{"compound": "BaCo2V2O8", "space_group": "I41/acd", "system": "(112) surface, ending in half a plane of O over O, half a plane of Ba2O2, V, Co, half a plane of O and O", "method": "r²SCAN+U", "tensile surface stress τ averaged over in-plane directions [N/m]": 0.3}
{"compound": "LaSn3S6", "space_group": "P21/m", "system": "(100) surface, ending in Sn over S", "method": "r²SCAN+rVV10", "tensile surface stress τ averaged over in-plane directions [N/m]": 0.7}
{"compound": "monoclinic Hf(SeO3)2 (001) surface", "space_group": "#14", "system": "Se (out of SeO) termination above O, O (out of SeO) and O", "method": "DFT-r2SCAN", "tensile surface stress τ averaged over in-plane directions [N/m]": 0.0}
{"compound": "Chevrel-phase YMo6S8 (10-11) surface", "system": "half a plane of Y termination above S", "method": "DFT-r2SCAN", "tensile surface stress τ averaged over in-plane directions [N/m]": -2.2}
{"compound": "SrPdIn2", "space_group": "Cmcm", "system": "(001) surface, ending in In over SrPd", "method": "DFT-r2SCAN", "tensile surface stress τ averaged over in-plane directions [N/m]": 0.4}
{"compound": "monoclinic Zr6C2O3N (10-1) surface", "space_group": "#12", "system": "Zr6C2O3N termination above Zr6C2O3N", "method": "DFT-r2SCAN", "tensile surface stress τ averaged over in-plane directions [N/m]": 3.4}
{"compound": "orthorhombic Sc2NiCuGa4 (100) surface", "space_group": "#38", "system": "half a plane of ScCu termination above Ga", "method": "DFT-r2SCAN", "tensile surface stress τ averaged over in-plane directions [N/m]": 1.3}
{"compound": "rhombohedral CoTiO3 (10-14) surface", "space_group": "#148", "system": "O termination above 2 O", "method": "r²SCAN+U", "tensile surface stress τ averaged over in-plane directions [N/m]": 1.9}
{"compound": "cubic Ba2CaRuO6 (110) surface", "space_group": "#225", "system": "2 O termination above Ba2CaRuO2", "method": "DFT-r2SCAN", "tensile surface stress τ averaged over in-plane directions [N/m]": 0.1}
{"compound": "monoclinic V3O7 (001) surface", "space_group": "#15", "system": "O termination above O and V2O2", "method": "r²SCAN+U", "tensile surface stress τ averaged over in-plane directions [N/m]": 2.1}
{"compound": "orthorhombic Pt3Si (100) surface", "system": "2 Pt termination above Si, 2 Pt and Si", "method": "DFT-r2SCAN", "tensile surface stress τ averaged over in-plane directions [N/m]": 0.3}
{"compound": "rhombohedral Ni3Pd2 (10-11) surface", "space_group": "#166", "system": "half a plane of Ni termination above Pd, Ni and Ni", "method": "DFT-r2SCAN", "tensile surface stress τ averaged over in-plane directions [N/m]": 1.1}
{"compound": "orthorhombic Mo2RuB2 (010) surface", "space_group": "#58", "system": "B termination above Ru", "method": "DFT-r2SCAN", "tensile surface stress τ averaged over in-plane directions [N/m]": 3.1}
{"compound": "rhombohedral La3Pt4 (14-50) surface", "space_group": "#148", "system": "Pt termination above La", "method": "DFT-r2SCAN", "tensile surface stress τ averaged over in-plane directions [N/m]": 1.2}
{"compound": "omega-Hf (10-11) surface", "system": "Hf termination above Hf and Hf", "method": "DFT-r2SCAN", "tensile surface stress τ averaged over in-plane directions [N/m]": 2.3}
{"compound": "orthorhombic PrPt (010) surface", "space_group": "#63", "system": "Pr termination above Pt", "method": "DFT-r2SCAN", "tensile surface stress τ averaged over in-plane directions [N/m]": 1.7}
{"compound": "tetragonal Hf2NbSi2 (201) surface", "space_group": "#127", "system": "Si termination above Hf", "method": "DFT-r2SCAN", "tensile surface stress τ averaged over in-plane directions [N/m]": 1.8}
{"compound": "ThCr2Si2-type PrCo2P2 (101) surface", "system": "P termination above Co", "method": "DFT-r2SCAN", "tensile surface stress τ averaged over in-plane directions [N/m]": 2.2}
{"compound": "monoclinic NiPt3Si4 (001) surface", "space_group": "#11", "system": "Si termination above Pt, Pt, Si, Si and Ni", "method": "DFT-r2SCAN", "tensile surface stress τ averaged over in-plane directions [N/m]": 2.6}
{"compound": "cubic RuRhZnSn (100) surface", "space_group": "#216", "system": "half a plane of RuRh termination above ZnSn", "method": "DFT-r2SCAN", "tensile surface stress τ averaged over in-plane directions [N/m]": 1.4}
{"compound": "tetragonal Ti4IrAg (001) surface", "space_group": "#123", "system": "half a plane of Ag termination above Ti", "method": "DFT-r2SCAN", "tensile surface stress τ averaged over in-plane directions [N/m]": 2.1}
{"compound": "LaNiP", "space_group": "P63/mmc", "system": "(0001) surface, ending in half a plane of La over NiP", "method": "DFT-r2SCAN", "tensile surface stress τ averaged over in-plane directions [N/m]": 0.8}
{"compound": "hexagonal Nb3AlC2 (10-10) surface", "space_group": "#194", "system": "0.5 Al (out of NbAl) termination above Nb (out of NbC), C (out of NbC), NbAl0.5 (out of NbAl) and NbC", "method": "DFT-r2SCAN", "tensile surface stress τ averaged over in-plane directions [N/m]": 1.4}
{"compound": "cubic SmRh3C (111) surface", "space_group": "#221", "system": "half a plane of C termination above SmRh3", "method": "DFT-r2SCAN", "tensile surface stress τ averaged over in-plane directions [N/m]": 2.0}
{"compound": "triclinic C18H20N4NiO6 (1-10) surface", "space_group": "#2", "system": "H (out of H2O) termination above H, half a plane of C, C, H (out of CH), C, H, C (out of CH), H, half a plane of C, CO, H, HO (out of H2O) and N", "method": "r²SCAN+rVV10", "tensile surface stress τ averaged over in-plane directions [N/m]": 0.1}
{"compound": "NiCuSb2", "space_group": "P-3m1", "system": "(10-11) surface, ending in half a plane of Ni over Sb", "method": "DFT-r2SCAN", "tensile surface stress τ averaged over in-plane directions [N/m]": 0.8}
{"compound": "orthorhombic Sc2Ge3 (010) surface", "space_group": "#71", "system": "Ge termination above Sc2Ge", "method": "DFT-r2SCAN", "tensile surface stress τ averaged over in-plane directions [N/m]": 1.6}
{"compound": "CrB-type CaSi (010) surface", "space_group": "#63", "system": "Ca termination above Si", "method": "DFT-r2SCAN", "tensile surface stress τ averaged over in-plane directions [N/m]": 0.8}
{"compound": "CsCl-type IrGa (100) surface", "system": "half a plane of Ga termination above Ir", "method": "DFT-r2SCAN", "tensile surface stress τ averaged over in-plane directions [N/m]": 3.0}
{"compound": "monoclinic Ba2AgMoO6 (110) surface", "space_group": "#12", "system": "half a plane of Ag termination above BaO2", "method": "DFT-r2SCAN", "tensile surface stress τ averaged over in-plane directions [N/m]": -0.3}
{"compound": "monoclinic AuSbTe (010) surface", "space_group": "#15", "system": "AuSb termination above Te", "method": "r²SCAN+rVV10", "tensile surface stress τ averaged over in-plane directions [N/m]": 0.2}
{"compound": "tetragonal CaGaN (001) surface", "space_group": "#129", "system": "Ca termination above N", "method": "DFT-r2SCAN", "tensile surface stress τ averaged over in-plane directions [N/m]": 2.4}